Bi3In3S8 (space group R-3m, no. 166) was studied in r2SCAN+rVV10, where its E_hull equals 125 meV/atom, its cohesive energy per atom equals 3.36 eV per atom, its density of states at the Fermi level equals 0.22 per eV per atom, its bare electronic specific heat coefficient γ equals 7.1 mJ/(mol K²), its mass per unit volume equals 5.50 g/cc and its formation enthalpy with spin-orbit coupling equals -0.422 eV per atom.

K2PaNpS4 (space group P2/m) was studied in r2SCAN+rVV10, where its E_hull equals 33 meV/atom, its cohesive energy per atom equals 5.08 eV per atom, its density of states at the Fermi level equals 0.22 per eV per atom, its bare electronic specific heat coefficient γ equals 4.08 mJ/(mol K²), its mass per unit volume equals 5.32 g/cc and its formation enthalpy with spin-orbit coupling equals -1.811 eV per atom.

Within r2SCAN, Mg8RuAg2 (space group C2/m, no. 12) is found to have an E_hull of 63 meV/atom, a cohesive energy per atom of 2.40 eV per atom, a density of states at the Fermi level of 0.39 per eV per atom, a bare electronic specific heat coefficient γ of 10.0 mJ/(mol K²) and a mass per unit volume of 3.99 g/cc.

SrNi5Si3 (space group Cmcm, no. 63) was studied in r2SCAN, where its E_hull equals 0.0 meV/atom, its cohesive energy per atom equals 4.93 eV per atom, its density of states at the Fermi level equals 0.44 per eV per atom, its bare electronic specific heat coefficient γ equals 9.27 mJ/(mol K²) and its mass per unit volume equals 6.12 g/cc.

Within r2SCAN, CuNiPtS4 (space group Imma, no. 74) is found to have an E_hull of 0.0 meV/atom, a cohesive energy per atom of 4.18 eV per atom, a density of states at the Fermi level of 0.24 per eV per atom, a bare electronic specific heat coefficient γ of 3.99 mJ/(mol K²), a mass per unit volume of 6.32 g/cc and a formation enthalpy with spin-orbit coupling of -0.463 eV per atom.

CaTi4S8 (space group R-3m, no. 166) was studied in r2SCAN, where its E_hull equals 0.0 meV/atom, its cohesive energy per atom equals 5.13 eV per atom, its density of states at the Fermi level equals 0.43 per eV per atom, its bare electronic specific heat coefficient γ equals 13.3 mJ/(mol K²) and its mass per unit volume equals 2.94 g/cc.

Y2CoZn (space group P4/mmm, no. 123) was studied in r2SCAN, where its E_hull equals 0.0 meV/atom, its cohesive energy per atom equals 3.87 eV per atom, its density of states at the Fermi level equals 0.56 per eV per atom, its bare electronic specific heat coefficient γ equals 5.24 mJ/(mol K²) and its mass per unit volume equals 5.92 g/cc.

Mg12ZnIn3 (space group P4/mmm, no. 123) was studied in r2SCAN, where its E_hull equals 15 meV/atom, its cohesive energy per atom equals 1.91 eV per atom, its density of states at the Fermi level equals 0.35 per eV per atom, its bare electronic specific heat coefficient γ equals 13.4 mJ/(mol K²) and its mass per unit volume equals 3.37 g/cc.

Within r2SCAN, Ba3Mg8Zn (space group R3m, no. 160) is found to have an E_hull of 128 meV/atom, a cohesive energy per atom of 1.75 eV per atom, a density of states at the Fermi level of 0.76 per eV per atom, a bare electronic specific heat coefficient γ of 21.4 mJ/(mol K²) and a mass per unit volume of 2.97 g/cc.

PdVTe4 (space group Cm, no. 8) was studied in r2SCAN+rVV10, where its E_hull equals 93 meV/atom, its cohesive energy per atom equals 3.59 eV per atom, its density of states at the Fermi level equals 0.41 per eV per atom, its bare electronic specific heat coefficient γ equals 5.76 mJ/(mol K²), its mass per unit volume equals 7.20 g/cc and its formation enthalpy with spin-orbit coupling equals -0.353 eV per atom.

Ce2In (space group P63/mmc) was studied in r2SCAN, where its E_hull equals 0.0 meV/atom, its cohesive energy per atom equals 3.87 eV per atom, its density of states at the Fermi level equals 0.74 per eV per atom, its bare electronic specific heat coefficient γ equals 5.25 mJ/(mol K²) and its mass per unit volume equals 7.20 g/cc.

Ru6SiP3 (space group P2_1/m, no. 11) was studied in r2SCAN, where its E_hull equals 105 meV/atom, its cohesive energy per atom equals 5.70 eV per atom, its density of states at the Fermi level equals 0.63 per eV per atom, its bare electronic specific heat coefficient γ equals 14.9 mJ/(mol K²) and its mass per unit volume equals 8.78 g/cc.

LaRh2Ge2 (space group I4/mmm, no. 139) was studied in r2SCAN, where its E_hull equals 0.0 meV/atom, its cohesive energy per atom equals 5.48 eV per atom, its density of states at the Fermi level equals 0.48 per eV per atom, its bare electronic specific heat coefficient γ equals 5.70 mJ/(mol K²) and its mass per unit volume equals 8.71 g/cc.

CsYbGeTe3 (space group Cmcm, no. 63) was studied in r2SCAN+rVV10, where its E_hull equals 42 meV/atom, its cohesive energy per atom equals 3.45 eV per atom, its density of states at the Fermi level equals 0.79 per eV per atom, its bare electronic specific heat coefficient γ equals 11.22 mJ/(mol K²), its mass per unit volume equals 5.60 g/cc and its formation enthalpy with spin-orbit coupling equals -1.014 eV per atom.

Y6Ge3SeS2 (space group C2/m, no. 12) was studied in r2SCAN, where its E_hull equals 34 meV/atom, its cohesive energy per atom equals 5.40 eV per atom, its density of states at the Fermi level equals 0.16 per eV per atom, its bare electronic specific heat coefficient γ equals 4.4 mJ/(mol K²) and its mass per unit volume equals 5.13 g/cc.

Sr6Sn2Si (space group P-62m, no. 189) was studied in r2SCAN, where its E_hull equals 38 meV/atom, its cohesive energy per atom equals 3.06 eV per atom, its density of states at the Fermi level equals 0.016 per eV per atom, its bare electronic specific heat coefficient γ equals 0.36 mJ/(mol K²), its mass per unit volume equals 3.97 g/cc and its formation enthalpy with spin-orbit coupling equals -0.619 eV per atom.

HfZrTiNi3PdAs4 (space group Pm) was studied in r2SCAN, where its E_hull equals 37 meV/atom, its cohesive energy per atom equals 5.00 eV per atom, its density of states at the Fermi level equals 0.14 per eV per atom, its bare electronic specific heat coefficient γ equals 3.6 mJ/(mol K²), its mass per unit volume equals 8.54 g/cc and its formation enthalpy with spin-orbit coupling equals -0.797 eV per atom.

Within r2SCAN+U, PaUO4 (space group P4/mmm, no. 123) is found to have an E_hull of 0.0 meV/atom, a density of states at the Fermi level of 0.14 per eV per atom, a bare electronic specific heat coefficient γ of 2.04 mJ/(mol K²), a mass per unit volume of 10.76 g/cc and a density of states at the Fermi level with spin-orbit coupling of 0.19 per eV per atom.

Y8PTe3Se3 (space group R-3m, no. 166) was studied in r2SCAN+rVV10, where its E_hull equals 67 meV/atom, its cohesive energy per atom equals 5.28 eV per atom, its density of states at the Fermi level equals 0.34 per eV per atom, its bare electronic specific heat coefficient γ equals 12.0 mJ/(mol K²), its mass per unit volume equals 5.53 g/cc and its formation enthalpy with spin-orbit coupling equals -1.683 eV per atom.

Within r2SCAN, Ba3Ca2Mg3 (space group Immm, no. 71) is found to have an E_hull of 44 meV/atom, a cohesive energy per atom of 1.96 eV per atom, a density of states at the Fermi level of 0.76 per eV per atom, a bare electronic specific heat coefficient γ of 14.40 mJ/(mol K²) and a mass per unit volume of 2.75 g/cc.

CaPtAuGe2 (space group P4/nmm) was studied in r2SCAN, where its E_hull equals 4 meV/atom, its cohesive energy per atom equals 4.46 eV per atom, its density of states at the Fermi level equals 0.39 per eV per atom, its bare electronic specific heat coefficient γ equals 4.55 mJ/(mol K²), its mass per unit volume equals 9.79 g/cc and its formation enthalpy with spin-orbit coupling equals -0.670 eV per atom.

Ti8C5O3 (space group R-3m, no. 166) was studied in r2SCAN, where its E_hull equals 5 meV/atom, its cohesive energy per atom equals 6.98 eV per atom, its density of states at the Fermi level equals 0.34 per eV per atom, its bare electronic specific heat coefficient γ equals 13.0 mJ/(mol K²) and its mass per unit volume equals 5.10 g/cc.

Cs3NaPu2Cl9 (space group P-3m1, no. 164) was studied in r2SCAN+U, where its E_hull equals 0.0 meV/atom, its density of states at the Fermi level equals 0.38 per eV per atom, its bare electronic specific heat coefficient γ equals 13.3 mJ/(mol K²), its mass per unit volume equals 4.04 g/cc and its density of states at the Fermi level with spin-orbit coupling equals 0.41 per eV per atom.

CaTiSe3 (space group P6_3/mmc, no. 194) was studied in r2SCAN+rVV10, where its E_hull equals 290 meV/atom, its cohesive energy per atom equals 4.47 eV per atom, its density of states at the Fermi level equals 0.30 per eV per atom, its bare electronic specific heat coefficient γ equals 3.55 mJ/(mol K²) and its mass per unit volume equals 4.56 g/cc.

Sc3AgN (space group I4/mcm, no. 140) was studied in r2SCAN, where its E_hull equals 0.0 meV/atom, its cohesive energy per atom equals 4.97 eV per atom, its density of states at the Fermi level equals 0.80 per eV per atom, its bare electronic specific heat coefficient γ equals 9.40 mJ/(mol K²) and its mass per unit volume equals 4.97 g/cc.

Ca2Mg2Zn (space group R-3m, no. 166) was studied in r2SCAN, where its E_hull equals 67 meV/atom, its cohesive energy per atom equals 1.92 eV per atom, its density of states at the Fermi level equals 0.64 per eV per atom, its bare electronic specific heat coefficient γ equals 7.55 mJ/(mol K²) and its mass per unit volume equals 2.40 g/cc.

La2MoMnSi2C (space group Cm, no. 8) was studied in r2SCAN, where its E_hull equals 27 meV/atom, its cohesive energy per atom equals 5.35 eV per atom, its density of states at the Fermi level equals 0.52 per eV per atom, its bare electronic specific heat coefficient γ equals 8.61 mJ/(mol K²) and its mass per unit volume equals 5.97 g/cc.

Within r2SCAN, Sr2PdPt4As3 (space group P-4m2, no. 115) is found to have an E_hull of 103 meV/atom, a cohesive energy per atom of 4.66 eV per atom, a density of states at the Fermi level of 0.46 per eV per atom, a bare electronic specific heat coefficient γ of 10.8 mJ/(mol K²), a mass per unit volume of 10.75 g/cc and a formation enthalpy with spin-orbit coupling of -0.732 eV per atom.

Within r2SCAN, Sc3ZnAl3Ge2 (space group P-62m, no. 189) is found to have an E_hull of 6 meV/atom, a cohesive energy per atom of 4.18 eV per atom, a density of states at the Fermi level of 0.48 per eV per atom, a bare electronic specific heat coefficient γ of 10.26 mJ/(mol K²) and a mass per unit volume of 4.48 g/cc.

K4Cu3Cl10 (space group I4/mmm, no. 139) was studied in r2SCAN+U, where its E_hull equals 49 meV/atom, its density of states at the Fermi level equals 0.15 per eV per atom, its bare electronic specific heat coefficient γ equals 6.1 mJ/(mol K²) and its mass per unit volume equals 2.88 g/cc.

Mn6BP (space group C2, no. 5) was studied in r2SCAN, where its E_hull equals 69 meV/atom, its cohesive energy per atom equals 3.87 eV per atom, its density of states at the Fermi level equals 0.54 per eV per atom, its bare electronic specific heat coefficient γ equals 10.24 mJ/(mol K²) and its mass per unit volume equals 6.65 g/cc.

Mg3Ag7Ga2 (space group I4/mmm, no. 139) was studied in r2SCAN, where its E_hull equals 14 meV/atom, its cohesive energy per atom equals 2.69 eV per atom, its density of states at the Fermi level equals 0.27 per eV per atom, its bare electronic specific heat coefficient γ equals 7.7 mJ/(mol K²) and its mass per unit volume equals 7.75 g/cc.